Task: estimate the r²SCAN+rVV10 result for trigonal barium tetrathiophosphate (space group P-3m1, no. 164).
Answer: atomic volume 25.3 Å3/atom

Q: What does r²SCAN + spin-orbit coupling give for tetragonal CuDyOSe (space group P4/nmm, no. 129)?
A: The Seebeck coefficient α at 900 K without doping is -588 uV/K.

Task: estimate the r2SCAN result for monoclinic Au2Pd4La3 (space group C2/m, no. 12).
Answer: elastic shear modulus 14.0 GPa, E 39.8 GPa, ν 0.42, D_calc 9.92 g/cm3, inverse volume compressibility 78.9 GPa and A^U 2.5

Q: What does r2SCAN give for tetragonal PtNi9Ge2 (space group P4/mmm, no. 123)?
A: The computed E_gap with SO coupling is 0.00 eV.

Task: estimate the r²SCAN+rVV10 shifted to the HSE06 gap result for monoclinic PbSr5S6 (space group C2/m, no. 12).
Answer: photon energy hν at the 1 per micron onset of direct absorption 3.89 eV, computed absorption edge offset above Eg 0.51 eV, photon energy hν at the 10 per micron onset of direct absorption 4.33 eV, optical absorption coefficient for vertical transitions at a wavelength of 589 nm 0.00 per μm and ideal solar cell efficiency for a 0.5 μm thick absorber with direct absorption only 0.3 %

Q: What does r2SCAN give for rhombohedral NiLa2Sr (space group R3m, no. 160)?
A: The strontium electric field gradient (Vzz) is 0.32 ×10²¹ V/m², the EFG asymmetry parameter η at the Sr site is 0.00, the unsigned quadrupole coupling constant (QCC) of Sr is 2.38 MHz, the max. NQR freq. (Sr) is 0.397 MHz, the nickel electric field gradient (Vzz) is -1.10 ×10²¹ V/m² and the EFG asymmetry parameter η at the Ni site is 0.00.

Q: What does HSE06 give for IrRhNi2Al4 (space group R-3m)?
A: The atomic volume is 12.7 Å3/atom.

Task: estimate the MACE-MPA-0 (machine-learned potential) result for monoclinic CuLa4O7 (space group C2/m, no. 12).
Answer: Hill shear modulus 48.31 GPa, Young's modulus (Voigt–Reuss–Hill average) 127.3 GPa and polycrystalline Poisson's ratio ν (Hill average) 0.317